According to LDA, Mg2ZnS2Se (#8) has a crystallographic density Dx of 3.256 g/cm^3, a mean distance to the closest neighbouring atom of 2.368 Å, a lattice parameter a of 13.13 Å, a cell length b of 3.933 Å, a lattice parameter c of 5.596 Å and a β angle of the conventional unit cell of 114.9 deg.

At the r2SCAN level, hafnium niobium carbide (HfNbC2) (#123) shows a crystallographic density Dx of 10.40 g/cm^3, a mean distance to the closest neighbouring atom of 2.272 Å, a lattice parameter a of 3.222 Å, a lattice parameter c of 4.545 Å and an average Nb-site bond length (6 nearest neighbors) of 2.276 Å.

According to r2SCAN, intermetallic Ho5In3 (#55) has a crystallographic density Dx of 8.75 g/cm^3, a decomposition energy (negative if stable) of 37 meV atom⁻¹ and an electronic DOS g(EF) of 0.71 per eV per atom.

According to PBE, nickel manganese fluoride (NiMnF4) (#65) has a crystallographic density Dx of 4.23 g/cm^3, a decomposition energy (negative if stable) of 32 meV atom⁻¹ and a cohesive energy of the solid of 4.24 eV/atom.

According to r2SCAN, intermetallic HfPtAl (#189) has a crystallographic density Dx of 12.75 g/cm^3, a decomposition energy (negative if stable) of 8 meV atom⁻¹, a cohesive energy of the solid of 6.32 eV/atom and an electronic DOS g(EF) of 0.66 per eV per atom.

According to PBE, cesium potassium yttrium fluoride (Cs2KYF6) (#225) has a crystallographic density Dx of 3.81 g/cm^3, a decomposition energy (negative if stable) of -14 meV atom⁻¹ and a cohesive energy of the solid of 4.69 eV/atom.

According to r2SCAN+D4, Si2SbH (Pnma) has a crystallographic density Dx of 3.47 g/cm^3.

At the r2SCAN+rVV10 level, CsCl-type CsBr (#221) shows a crystallographic density Dx of 4.57 g/cm^3, a decomposition energy (negative if stable) of -334 meV atom⁻¹ and a cohesive energy of the solid of 3.19 eV/atom. In experiments on it, the density is 4.44 g/cm³ (Tl-activated scintillator) and the cohesive energy is 139.7 kcal/mol.

According to r2SCAN, CNCl (#59) has a crystallographic density Dx of 1.62 g/cm^3, a decomposition energy (negative if stable) of 453 meV atom⁻¹ and a cohesive energy of the solid of 4.22 eV/atom.

At the r2SCAN level, intermetallic CoRh2Zn (#26) shows a crystallographic density Dx of 10.50 g/cm^3, a decomposition energy (negative if stable) of 9 meV atom⁻¹, a cohesive energy of the solid of 4.48 eV/atom and an electronic DOS g(EF) of 0.47 per eV per atom.

At the r2SCAN+rVV10 level, RbAu2Br3 (Imm2) shows a crystallographic density Dx of 6.15 g/cm^3, a decomposition energy (negative if stable) of 134 meV atom⁻¹ and a cohesive energy of the solid of 2.82 eV/atom.

At the r2SCAN level, Gd3Si2H4 (#65) shows a crystallographic density Dx of 6.77 g/cm^3, a cohesive energy of the solid of 4.17 eV/atom and an electronic DOS g(EF) of 0.17 per eV per atom.